Calculations on tetragonal lanthanum gold zinc germanide LaAuZn2Ge (I4mm) with DFT (r2SCAN) yield a Vzz at the La nucleus of 8.72 ×10²¹ V/m², a La-site field-gradient asymmetry parameter of 0.00, an unsigned quadrupole coupling constant (QCC) of La of 43.4 MHz, a highest La NQR frequency of 9.30 MHz and a Zn-site field-gradient asymmetry parameter of 0.99. Calculations on CsTlZnF4 (P21/m) with DFT (r2SCAN) yield a Vzz at the Zn nucleus of 2.46 ×10²¹ V/m², a Zn-site field-gradient asymmetry parameter of 0.05, an unsigned quadrupole coupling constant (QCC) of Zn of 7.25 MHz and a highest Zn NQR frequency of 2.17 MHz. Calculations on monoclinic Hf-Zr-Fe compound HfZr2Fe (C2/m) with DFT (r2SCAN) yield a Vzz at the Hf nucleus of 12.1 ×10²¹ V/m², a Hf-site field-gradient asymmetry parameter of 0.30, an unsigned quadrupole coupling constant (QCC) of Hf of 984 MHz, a highest Hf NQR frequency of 209 MHz, a Vzz at the Fe nucleus of 4.37 ×10²¹ V/m² and a Fe-site field-gradient asymmetry parameter of 0.22. Calculations on monoclinic LaPt2GeSb (P21/m) with DFT (r2SCAN) yield a Vzz at the La nucleus of -3.98 ×10²¹ V/m², a La-site field-gradient asymmetry parameter of 0.39, an unsigned quadrupole coupling constant (QCC) of La of 19.8 MHz, a highest La NQR frequency of 4.18 MHz, a Vzz at the Ge nucleus of -6.03 ×10²¹ V/m² and a Ge-site field-gradient asymmetry parameter of 0.19. With r2SCAN+rVV10, we obtain for orthorhombic BaAgCmSe3 (Cmcm) a Vzz at the Ag nucleus of 2.34 ×10²¹ V/m², an Ag-site field-gradient asymmetry parameter of 0.99, a Vzz at the Ba nucleus of -1.53 ×10²¹ V/m², a Ba-site field-gradient asymmetry parameter of 0.20, an unsigned quadrupole coupling constant (QCC) of Ba of 8.73 MHz and a highest Ba NQR frequency of 4.39 MHz. With r2SCAN+rVV10, we obtain for Rb2KUTe4 (P2/m) a Vzz at the K nucleus of -0.93 ×10²¹ V/m², a K-site field-gradient asymmetry parameter of 0.79, an unsigned quadrupole coupling constant (QCC) of K of 1.36 MHz and a highest K NQR frequency of 0.749 MHz. With DFT (r2SCAN), we obtain for tetragonal strontium nickel palladium germanide SrNiPdGe2 (I-4m2) a Vzz at the Sr nucleus of -2.01 ×10²¹ V/m², a Sr-site field-gradient asymmetry parameter of 0.00, an unsigned quadrupole coupling constant (QCC) of Sr of 14.8 MHz, a highest Sr NQR frequency of 2.47 MHz, a Vzz at the Ni nucleus of -0.11 ×10²¹ V/m² and a Ni-site field-gradient asymmetry parameter of 0.00. With r2SCAN+rVV10, we obtain for C4H7N5O (P-1) a Vzz at the O nucleus of -15.7 ×10²¹ V/m², an O-site field-gradient asymmetry parameter of 0.12, an unsigned quadrupole coupling constant (QCC) of O of 9.69 MHz and a highest O NQR frequency of 2.90 MHz. Calculations on tetragonal YbBi2O4Br (P4/mmm) with DFT (r2SCAN) yield a Vzz at the Bi nucleus of -24.9 ×10²¹ V/m², a Bi-site field-gradient asymmetry parameter of 0.00, an unsigned quadrupole coupling constant (QCC) of Bi of 254 MHz, a highest Bi NQR frequency of 42.3 MHz, a Vzz at the O nucleus of 5.78 ×10²¹ V/m² and an O-site field-gradient asymmetry parameter of 0.88. With r2SCAN+U+rVV10, we obtain for monoclinic C4H16Mn2N2O14P2 (P21/c) a Vzz at the N nucleus of 2.87 ×10²¹ V/m², a N-site field-gradient asymmetry parameter of 0.43, an unsigned quadrupole coupling constant (QCC) of N of 1.42 MHz, a highest N NQR frequency of 1.21 MHz, a Vzz at the Mn nucleus of 1.50 ×10²¹ V/m² and a Mn-site field-gradient asymmetry parameter of 0.52. With DFT (r2SCAN), we obtain for Y3Mg3Rh2Pt (P-62m) a Vzz at the Rh nucleus of 6.52 ×10²¹ V/m² and a Rh-site field-gradient asymmetry parameter of 0.00. With DFT (r2SCAN), we obtain for orthorhombic Ba-Rh-Zn compound BaRhZn3 (Imma) a Vzz at the Ba nucleus of -2.71 ×10²¹ V/m², a Ba-site field-gradient asymmetry parameter of 0.00, an unsigned quadrupole coupling constant (QCC) of Ba of 15.4 MHz, a highest Ba NQR frequency of 7.72 MHz, a Vzz at the Rh nucleus of 2.13 ×10²¹ V/m² and a Rh-site field-gradient asymmetry parameter of 1. With DFT (r2SCAN), we obtain for triclinic copper nickel tin sulfide Cu2NiSnS4 (P1) a Vzz at the Ni nucleus of 6.70 ×10²¹ V/m², a Ni-site field-gradient asymmetry parameter of 0.69, an unsigned quadrupole coupling constant (QCC) of Ni of 26.3 MHz, a highest Ni NQR frequency of 14.1 MHz, a Vzz at the Sn nucleus of 1.01 ×10²¹ V/m² and a Sn-site field-gradient asymmetry parameter of 0.94. With DFT (r2SCAN), we obtain for cubic titanium iron carbide TiFe3C (Pm-3m) a Vzz at the Ti nucleus of 0.68 ×10²¹ V/m², a Ti-site field-gradient asymmetry parameter of 0.00, an unsigned quadrupole coupling constant (QCC) of Ti of 4.05 MHz, a highest Ti NQR frequency of 0.868 MHz, a Vzz at the Fe nucleus of -5.64 ×10²¹ V/m² and a Fe-site field-gradient asymmetry parameter of 0.34. With DFT (r2SCAN), we obtain for NaLiPtF6 (P-31c) a Vzz at the Na nucleus of 0.47 ×10²¹ V/m², a Na-site field-gradient asymmetry parameter of 0.00, an unsigned quadrupole coupling constant (QCC) of Na of 1.19 MHz, a highest Na NQR frequency of 0.597 MHz, a Vzz at the Li nucleus of 0.037 ×10²¹ V/m² and a Li-site field-gradient asymmetry parameter of 0.00. With r2SCAN+rVV10, we obtain for monoclinic CH6N8O5 (P21/m) a Vzz at the C nucleus of 2.14 ×10²¹ V/m² and a C-site field-gradient asymmetry parameter of 0.98. With DFT (r2SCAN), we obtain for orthorhombic hafnium rhodium carbide Hf3RhC (Cmcm) a Vzz at the Rh nucleus of 9.07 ×10²¹ V/m², a Rh-site field-gradient asymmetry parameter of 0.40, a Vzz at the C nucleus of 0.27 ×10²¹ V/m² and a C-site field-gradient asymmetry parameter of 0.68. Calculations on rhombohedral lithium barium aluminum germanide Li2BaAl2Ge2 (R-3m) with DFT (r2SCAN) yield a Vzz at the Ge nucleus of -5.58 ×10²¹ V/m², a Ge-site field-gradient asymmetry parameter of 0.00, an unsigned quadrupole coupling constant (QCC) of Ge of 26.5 MHz and a highest Ge NQR frequency of 4.41 MHz. Calculations on cubic Nb-Fe-Pt compound Nb6FePt (Pm-3) with DFT (r2SCAN) yield a Vzz at the Nb nucleus of 10.2 ×10²¹ V/m², a Nb-site field-gradient asymmetry parameter of 0.03, an unsigned quadrupole coupling constant (QCC) of Nb of 79.1 MHz, a highest Nb NQR frequency of 13.2 MHz, a Vzz at the Fe nucleus of 0.00 ×10²¹ V/m² and a Vzz at the Pt nucleus of 0.00 ×10²¹ V/m². Calculations on Li2YCl5 (Cmcm) with r2SCAN+rVV10 yield a Vzz at the Li nucleus of -0.019 ×10²¹ V/m², a Li-site field-gradient asymmetry parameter of 0.43, an unsigned quadrupole coupling constant (QCC) of Li of 0.019 MHz, a highest Li NQR frequency of 0.010 MHz, a Vzz at the Y nucleus of -4.93 ×10²¹ V/m² and an Y-site field-gradient asymmetry parameter of 0.80. Calculations on Hf3NiPt2Zn3 (P-62m) with DFT (r2SCAN) yield a Vzz at the Ni nucleus of 1.39 ×10²¹ V/m² and a Ni-site field-gradient asymmetry parameter of 0.00. Calculations on Mg3Rh2PtZn3 (P-62m) with DFT (r2SCAN) yield a Vzz at the Mg nucleus of -1.62 ×10²¹ V/m², a Mg-site field-gradient asymmetry parameter of 0.87, an unsigned quadrupole coupling constant (QCC) of Mg of 7.79 MHz, a highest Mg NQR frequency of 2.10 MHz, a Vzz at the Rh nucleus of -9.52 ×10²¹ V/m² and a Rh-site field-gradient asymmetry parameter of 0.00. With DFT (r2SCAN), we obtain for rhombohedral lithium barium technetium nitride Li3BaTcN3 (R-3) a Vzz at the Li nucleus of 0.118 ×10²¹ V/m², a Li-site field-gradient asymmetry parameter of 0.71, an unsigned quadrupole coupling constant (QCC) of Li of 0.114 MHz, a highest Li NQR frequency of 0.062 MHz, a Vzz at the Ba nucleus of -15.3 ×10²¹ V/m² and a Ba-site field-gradient asymmetry parameter of 0.00. With DFT (r2SCAN), we obtain for orthorhombic Fe-Ni-Ir compound FeNi2Ir (Pmmn) a Vzz at the Fe nucleus of 0.66 ×10²¹ V/m², a Vzz at the Ni nucleus of 2.20 ×10²¹ V/m², a Ni-site field-gradient asymmetry parameter of 0.25, an unsigned quadrupole coupling constant (QCC) of Ni of 8.61 MHz and a highest Ni NQR frequency of 4.35 MHz.